Calculated properties

With BEEF-vdW, we obtain for PbUO4 (R-3m) a magnetization M of 0.00 μB per atom. With DFT (r2SCAN), we obtain for Na₂PdGa (P6₃/mmc) a magnetization M of 0.00 μB per atom.